ordered Hg0.5Cd0.5S (Pmn2_1) by r²SCAN + SOC (remark: The undoped crystal's own electrons and holes change the coefficient by 10 μV/K or more up to 10¹⁸ per cm³ at 600 K and up to 10¹⁹ at 900 K, and the second set's often at heavier doping and lower temperature too. Those values, of which some even have their sign reversed, hang on the gap, and on giving electrons and holes the same relaxation time. r2SCAN usually makes a gap too narrow. HSE06 gives these bands a gap of 1.25 eV) → relaxation-time-normalized electrical conductivity of the undoped crystal parallel to the a axis at 600 K 0.0082 ×10¹⁸ per Ω m s, relaxation-time-normalized electrical conductivity of the undoped crystal parallel to the a axis at 900 K 0.12 ×10¹⁸ per Ω m s, undoped conductivity σ along lattice vector b divided by scattering time τ at 600 K 0.0074 ×10¹⁸ per Ω m s, undoped conductivity σ along lattice vector b divided by scattering time τ at 900 K 0.11 ×10¹⁸ per Ω m s, intrinsic c-axis conductivity normalised by the relaxation time τ at 600 K 0.0076 ×10¹⁸ per Ω m s, intrinsic c-axis conductivity normalised by the relaxation time τ at 900 K 0.12 ×10¹⁸ per Ω m s
Ga2Sr3Se6 (I4/mmm) by r2SCAN → softest optical mode frequency at q = 0 (negative if unstable) 15.06 cm⁻¹
Mo3Ti3Ge2Si (P-62m), +1% uniaxial strain along [0001] by PBEsol → softest optical mode frequency at q = 0 (negative if unstable) 125.7 cm⁻¹
RuK2RbO4 (I-4) by r2SCAN → effective mass of holes in the a–b plane 23 m_e, effective mass of holes in the c direction 12 m_e